Calculated properties

| Compound | Symmetry | Theory | Volume [Å^3/atom] |
|---|---|---|---|
| Hf2ZrNbN4 | P-6m2, No. 187 | TM | 11.4 |
| RbCr5Te8 | C2/m, No. 12 | r2SCAN+rVV10 | 27.1 |